Formula, Space group, System, Theory, Vibrational entropy at 600 K from SCPH with a machine-learning potential [J/(mol K)], Temperature above which the structure is dynamically stable by SCPH with a machine-learning interatomic potential [K], "Lattice anharmonicity σ at 600 K (SCPH with a machine-learned force field, zero-point effects omitted)"
K2LiBi, P63/mmc, temperature: 600, "PET-OMat, anharmonic (SCPH), on a structure that the potential relaxed and DFT didn't", 249.6, 0.0, 0.47